First-principles data

AlBeCuSi$_{2}$S$_{7}$ in P3$_{1}$ by r2SCAN meta-GGA → misfit strain for the best simple symmetry-preserving match to GaAs(111) 2.2 %